DFT results

B1 yttrium monoantimonide by PBE => unit cell volume (8 atoms) 238.4 Å³, volume per atom 29.80 Å³